GeS2 (space group P42/nmc), P(S) by r2SCAN+rVV10 with HSE06 band edges => E_ZPL (hole capture, initial charge -1) 1.65 eV, relaxation energy for hole capture in charge state -1 0.40 eV, mean energy of the phonons coupled to hole capture by a centre of charge -1 32 meV, HR factor S, lower limit (h⁺ capture, charge state -1) 12.6, ΔEb (classical, nonradiative hole capture, q = -1) 0.96 eV, free-to-bound emission peak (radiative hole capture, initial q = -1) 1.24 eV
Hg2ZnTe3 (space group Cc), Fe(Zn) by r2SCAN+rVV10 with HSE06 band edges => E_ZPL (electron capture, initial charge +1) 0.40 eV, Franck–Condon relaxation energy on electron trapping by the +1 charge state 0.10 eV, PL peak position for radiative electron capture by the +1 charge state 0.29 eV, photoluminescence linewidth at room temperature for recombination of a conduction-band electron with the defect in charge state +1 0.17 eV
CuAl3As2Se2 (space group P-4m2), O(As) by r2SCAN with HSE06 band edges => E_ZPL (hole capture, initial charge 0) 1.02 eV, relaxation energy for hole capture in charge state 0 0.46 eV, mean energy of the phonons coupled to hole capture by a centre of charge 0 29 meV, HR factor S, lower limit (h⁺ capture, charge state 0) 15.7, ΔEb (classical, nonradiative hole capture, q = 0) 0.17 eV, free-to-bound emission peak (radiative hole capture, initial q = 0) 0.56 eV
AcCl3 (space group P63/m), Dy(Ac) by r2SCAN+rVV10 with HSE06 band edges => E_ZPL (electron capture, initial charge +1) 5.32 eV, Franck–Condon relaxation energy on electron trapping by the +1 charge state 1.67 eV, ⟨ħω⟩ (e⁻ capture, initial q = +1) 27 meV, lower limit on the Huang–Rhys factor for electron capture by a center of charge +1 62.7, classical energy barrier to non-radiative electron capture by the defect in charge state +1 1.99 eV, PL peak position for radiative electron capture by the +1 charge state 3.65 eV
MgZnO2 (space group Pmc21), Fe on Mg's site by HSE06 => E_ZPL (hole capture, initial charge 0) 2.92 eV, relaxation energy for hole capture in charge state 0 1.06 eV, mean energy of the phonons coupled to hole capture by a centre of charge 0 68 meV, HR factor S, lower limit (h⁺ capture, charge state 0) 15.6, ΔEb (classical, nonradiative hole capture, q = 0) 0.82 eV, free-to-bound emission peak (radiative hole capture, initial q = 0) 1.86 eV
Na5Pr4Si4O16F (space group I-4), O vacancy, site 8g at 0.2 0.77 0.05 by r2SCAN with HSE06 band edges (remark: further charges may be stable) => E_ZPL (hole capture, initial charge 0) 3.49 eV, relaxation energy for hole capture in charge state 0 1.33 eV, mean energy of the phonons coupled to hole capture by a centre of charge 0 67 meV, HR factor S, lower limit (h⁺ capture, charge state 0) 20.0, ΔEb (classical, nonradiative hole capture, q = 0) 0.87 eV, free-to-bound emission peak (radiative hole capture, initial q = 0) 2.15 eV
Sn2P2Se6 (space group P21/c), V(Se), atomic position 4e: 0.1, 0.19, 0.94 by r2SCAN+rVV10 with HSE06 band edges => E_ZPL (hole capture, initial charge -2) 1.11 eV, relaxation energy for hole capture in charge state -2 0.42 eV, mean energy of the phonons coupled to hole capture by a centre of charge -2 19 meV, HR factor S, lower limit (h⁺ capture, charge state -2) 21.6, ΔEb (classical, nonradiative hole capture, q = -2) 0.29 eV, free-to-bound emission peak (radiative hole capture, initial q = -2) 0.69 eV
SrTiO3 (space group P4mm), O(i) by r2SCAN with HSE06 band edges (remark: further charges may be stable; By its imaginary polar vibration the perfect crystal would distort at 0 K, and these numbers are for the undistorted form) => E_ZPL (hole capture, initial charge -2) 1.73 eV, ΔEb (classical, nonradiative hole capture, q = -2) 0.08 eV
TmOI (space group P4/nmm), Tm(i) by r2SCAN+rVV10 with HSE06 band edges => E_ZPL (electron capture, initial charge +3) 2.66 eV, Franck–Condon relaxation energy on electron trapping by the +3 charge state 0.49 eV, ⟨ħω⟩ (e⁻ capture, initial q = +3) 31 meV, classical energy barrier to non-radiative electron capture by the defect in charge state +3 2.36 eV, PL peak position for radiative electron capture by the +3 charge state 2.16 eV, photoluminescence linewidth at room temperature for recombination of a conduction-band electron with the defect in charge state +3 0.40 eV
Li4TaNb3O12 (space group R3), H(i) by HSE06 => E_ZPL (hole capture, initial charge 0) 4.27 eV, relaxation energy for hole capture in charge state 0 0.50 eV, mean energy of the phonons coupled to hole capture by a centre of charge 0 65 meV, HR factor S, lower limit (h⁺ capture, charge state 0) 7.7, ΔEb (classical, nonradiative hole capture, q = 0) 7.18 eV, free-to-bound emission peak (radiative hole capture, initial q = 0) 3.78 eV
wurtzite ZnO (space group P63mc), interstitial O by HSE06 (remark: further charges may be stable) => E_ZPL (electron capture, initial charge +1) 1.93 eV, Franck–Condon relaxation energy on electron trapping by the +1 charge state 1.20 eV, ⟨ħω⟩ (e⁻ capture, initial q = +1) 101 meV, lower limit on the Huang–Rhys factor for electron capture by a center of charge +1 11.9, classical energy barrier to non-radiative electron capture by the defect in charge state +1 0.11 eV
Tl4SiS4 (space group Cc), Si vacancy by r2SCAN+rVV10 with HSE06 band edges (remark: further charges may be stable) => E_ZPL (electron capture, initial charge +2) 1.56 eV, Franck–Condon relaxation energy on electron trapping by the +2 charge state 1.11 eV
β-NaFeO2-type MgSnN2, Li(Mg) by r2SCAN with HSE06 band edges (remark: further charges may be stable) => E_ZPL (electron capture, initial charge 0) 1.53 eV, Franck–Condon relaxation energy on electron trapping by the 0 charge state 0.54 eV, ⟨ħω⟩ (e⁻ capture, initial q = 0) 48 meV, lower limit on the Huang–Rhys factor for electron capture by a center of charge 0 11.1, classical energy barrier to non-radiative electron capture by the defect in charge state 0 0.46 eV, PL peak position for radiative electron capture by the 0 charge state 1.00 eV
wurtzite ZnS (space group P63mc), Zn(S) by r2SCAN with HSE06 band edges => E_ZPL (hole capture, initial charge +1) 1.79 eV, relaxation energy for hole capture in charge state +1 0.55 eV, mean energy of the phonons coupled to hole capture by a centre of charge +1 22 meV, HR factor S, lower limit (h⁺ capture, charge state +1) 25.0, ΔEb (classical, nonradiative hole capture, q = +1) 0.70 eV, free-to-bound emission peak (radiative hole capture, initial q = +1) 1.24 eV
Ca5ZnO6 (space group C2/m), V(Zn) by r2SCAN with HSE06 band edges => E_ZPL (electron capture, initial charge -1) 3.92 eV, Franck–Condon relaxation energy on electron trapping by the -1 charge state 0.92 eV, ⟨ħω⟩ (e⁻ capture, initial q = -1) 52 meV, lower limit on the Huang–Rhys factor for electron capture by a center of charge -1 17.6, classical energy barrier to non-radiative electron capture by the defect in charge state -1 2.46 eV, PL peak position for radiative electron capture by the -1 charge state 3.00 eV
CuAu-I ordered In0.5Ga0.5As (space group P-4m2), As(i) by r2SCAN+rVV10 with HSE06 band edges => E_ZPL (hole capture, initial charge 0) 0.53 eV, relaxation energy for hole capture in charge state 0 0.55 eV
BiSbS3 (space group Pnma), V(S), 4c site (0.32, 0.25, 0.21) by r2SCAN+rVV10 with HSE06 band edges (remark: further charges may be stable) => E_ZPL (electron capture, initial charge +1) 1.01 eV, Franck–Condon relaxation energy on electron trapping by the +1 charge state 0.56 eV, ⟨ħω⟩ (e⁻ capture, initial q = +1) 16 meV, lower limit on the Huang–Rhys factor for electron capture by a center of charge +1 35.1, classical energy barrier to non-radiative electron capture by the defect in charge state +1 0.09 eV, PL peak position for radiative electron capture by the +1 charge state 0.45 eV
CaZrSi2O7 (space group C2), N on O's site, site 2b at 0 0.23 0.5 by r2SCAN with HSE06 band edges => E_ZPL (electron capture, initial charge 0) 4.08 eV, Franck–Condon relaxation energy on electron trapping by the 0 charge state 1.44 eV, ⟨ħω⟩ (e⁻ capture, initial q = 0) 79 meV, lower limit on the Huang–Rhys factor for electron capture by a center of charge 0 18.3, classical energy barrier to non-radiative electron capture by the defect in charge state 0 1.20 eV, PL peak position for radiative electron capture by the 0 charge state 2.64 eV
BaGa4O7 (space group Pmn21), Ga(i) by r2SCAN with HSE06 band edges (remark: further charges may be stable) => E_ZPL (electron capture, initial charge +3) 2.30 eV, Franck–Condon relaxation energy on electron trapping by the +3 charge state 1.58 eV, ⟨ħω⟩ (e⁻ capture, initial q = +3) 30 meV, lower limit on the Huang–Rhys factor for electron capture by a center of charge +3 52.2, classical energy barrier to non-radiative electron capture by the defect in charge state +3 0.08 eV, PL peak position for radiative electron capture by the +3 charge state 0.72 eV
4H-SiC, Cr(C), Wyckoff site 2a, x = 0, y = 0, z = 0.19 by HSE06 (remark: further charges may be stable) => E_ZPL (hole capture, initial charge 0) 2.19 eV, relaxation energy for hole capture in charge state 0 0.49 eV, mean energy of the phonons coupled to hole capture by a centre of charge 0 63 meV, HR factor S, lower limit (h⁺ capture, charge state 0) 7.8, ΔEb (classical, nonradiative hole capture, q = 0) 1.46 eV, free-to-bound emission peak (radiative hole capture, initial q = 0) 1.70 eV
Ag2CdSiSe2S2 (space group C2), Ni(Cd) by r2SCAN with HSE06 band edges => E_ZPL (hole capture, initial charge -1) 1.23 eV, relaxation energy for hole capture in charge state -1 0.33 eV, mean energy of the phonons coupled to hole capture by a centre of charge -1 20 meV, HR factor S, lower limit (h⁺ capture, charge state -1) 16.4, ΔEb (classical, nonradiative hole capture, q = -1) 0.61 eV, free-to-bound emission peak (radiative hole capture, initial q = -1) 0.90 eV
KDyS2 (space group R-3m), Mg on Dy's site by r2SCAN+rVV10 with HSE06 band edges => E_ZPL (electron capture, initial charge 0) 2.62 eV, Franck–Condon relaxation energy on electron trapping by the 0 charge state 0.82 eV, ⟨ħω⟩ (e⁻ capture, initial q = 0) 26 meV, lower limit on the Huang–Rhys factor for electron capture by a center of charge 0 32.0, classical energy barrier to non-radiative electron capture by the defect in charge state 0 1.00 eV, PL peak position for radiative electron capture by the 0 charge state 1.81 eV
Sr3P14 (space group P21/c), Se(P), atomic position 4e: 0.43, 0.55, 0.82 by r2SCAN with HSE06 band edges (remark: further charges may be stable) => E_ZPL (hole capture, initial charge 0) 1.56 eV, relaxation energy for hole capture in charge state 0 0.64 eV, mean energy of the phonons coupled to hole capture by a centre of charge 0 16 meV, HR factor S, lower limit (h⁺ capture, charge state 0) 39.6, ΔEb (classical, nonradiative hole capture, q = 0) 0.34 eV, free-to-bound emission peak (radiative hole capture, initial q = 0) 0.93 eV
Sr2GaAlSe5 (space group Cmc21), Mg(Ga) by r2SCAN+rVV10 with HSE06 band edges (remark: further charges may be stable) => E_ZPL (electron capture, initial charge 0) 1.87 eV, Franck–Condon relaxation energy on electron trapping by the 0 charge state 0.69 eV, ⟨ħω⟩ (e⁻ capture, initial q = 0) 25 meV, lower limit on the Huang–Rhys factor for electron capture by a center of charge 0 28.1, classical energy barrier to non-radiative electron capture by the defect in charge state 0 0.50 eV, PL peak position for radiative electron capture by the 0 charge state 1.18 eV
t-ZrO2, Fe(i) by HSE06 (remark: further charges may be stable) => E_ZPL (electron capture, initial charge +3) 3.20 eV, Franck–Condon relaxation energy on electron trapping by the +3 charge state 1.01 eV, ⟨ħω⟩ (e⁻ capture, initial q = +3) 71 meV, lower limit on the Huang–Rhys factor for electron capture by a center of charge +3 14.1, classical energy barrier to non-radiative electron capture by the defect in charge state +3 1.20 eV, PL peak position for radiative electron capture by the +3 charge state 2.20 eV
SrCu2O4 (space group I41/a), Cu vacancy by r2SCAN with HSE06 band edges (remark: further charges may be stable) => E_ZPL (electron capture, initial charge +2) 1.57 eV, Franck–Condon relaxation energy on electron trapping by the +2 charge state 0.14 eV, ⟨ħω⟩ (e⁻ capture, initial q = +2) 46 meV, lower limit on the Huang–Rhys factor for electron capture by a center of charge +2 3.0, classical energy barrier to non-radiative electron capture by the defect in charge state +2 3.60 eV, PL peak position for radiative electron capture by the +2 charge state 1.43 eV
Hf2ON2 (space group P1), Si(N), Wyckoff site 1a, x = 0.74, y = 0.49, z = 0.95 by r2SCAN with HSE06 band edges (remark: further charges may be stable) => E_ZPL (hole capture, initial charge -1) 2.97 eV, relaxation energy for hole capture in charge state -1 0.48 eV, mean energy of the phonons coupled to hole capture by a centre of charge -1 58 meV, HR factor S, lower limit (h⁺ capture, charge state -1) 8.2, ΔEb (classical, nonradiative hole capture, q = -1) 3.27 eV, free-to-bound emission peak (radiative hole capture, initial q = -1) 2.50 eV
ordered In0.25Al0.75P (space group P-43m), O(P) by r2SCAN with HSE06 band edges (remark: further charges may be stable) => E_ZPL (hole capture, initial charge -1) 1.40 eV, relaxation energy for hole capture in charge state -1 0.59 eV, mean energy of the phonons coupled to hole capture by a centre of charge -1 28 meV, HR factor S, lower limit (h⁺ capture, charge state -1) 20.9, ΔEb (classical, nonradiative hole capture, q = -1) 0.27 eV, free-to-bound emission peak (radiative hole capture, initial q = -1) 0.81 eV
ordered Mg0.2Cd0.8S (space group R3m), V(Cd), Wyckoff site 3a, x = 0, y = 0, z = 0.8 by r2SCAN+rVV10 with HSE06 band edges (remark: further charges may be stable) => E_ZPL (electron capture, initial charge -1) 1.12 eV, Franck–Condon relaxation energy on electron trapping by the -1 charge state 0.49 eV, ⟨ħω⟩ (e⁻ capture, initial q = -1) 19 meV, lower limit on the Huang–Rhys factor for electron capture by a center of charge -1 25.3, classical energy barrier to non-radiative electron capture by the defect in charge state -1 0.20 eV, PL peak position for radiative electron capture by the -1 charge state 0.63 eV
In2TeSe4 (space group I4/m), Se(i) by r2SCAN+rVV10 with HSE06 band edges => E_ZPL (electron capture, initial charge +1) 1.47 eV, Franck–Condon relaxation energy on electron trapping by the +1 charge state 0.39 eV, PL peak position for radiative electron capture by the +1 charge state 1.08 eV, photoluminescence linewidth at room temperature for recombination of a conduction-band electron with the defect in charge state +1 0.34 eV
ordered ZnSe0.75S0.25 (space group P-43m), S(Zn) by DD-RSH-CAM => E_ZPL (hole capture, initial charge -1) 2.08 eV, relaxation energy for hole capture in charge state -1 1.40 eV, free-to-bound emission peak (radiative hole capture, initial q = -1) 0.68 eV, full width at half maximum of the emission band at room temperature for hole capture at charge -1 0.64 eV
Ca2TiSnSi2O10 (space group P-1), Al(Si) by r2SCAN with HSE06 band edges => E_ZPL (electron capture, initial charge 0) 3.79 eV, Franck–Condon relaxation energy on electron trapping by the 0 charge state 1.36 eV, ⟨ħω⟩ (e⁻ capture, initial q = 0) 62 meV, lower limit on the Huang–Rhys factor for electron capture by a center of charge 0 21.8, classical energy barrier to non-radiative electron capture by the defect in charge state 0 1.09 eV, PL peak position for radiative electron capture by the 0 charge state 2.44 eV